Cu2Pt3O8 (space group P-1)
functional: r2SCAN meta-GGA
Cu–O nearest-neighbor distance: 1.87 Å
Pt–O nearest-neighbor distance: 1.99 Å

HfTiW (space group Imma, orthorhombic)
functional: r2SCAN meta-GGA
D(EF) with spin-orbit interaction: 1.47 per eV per atom
binding energy per atom relative to free atoms (SOC included): 6.07 eV atom⁻¹